DFT results

Formula & Space group & System & Method & Electronic specific-heat coefficient γ [mJ/(mol K²)] \\
\hline
CoFe$_{3}$Si$_{4}$ & R3 & (0001) in-plane biaxial strain of +3.6%, no out-of-plane cell relaxation & PBEsol+DMFT & 48.256 \\
Hf2RhAu3 & P4mm & - & PBEsol+DMFT & 6.534 \\
MnAl & Pm-3m & +1.5% uniaxial strain along [111] & PBEsol+DMFT & 44.56 \\
TaCo2Ni & R-3m & (0001) surface, 6.2 Å film & PBEsol+DMFT & 22.780 \\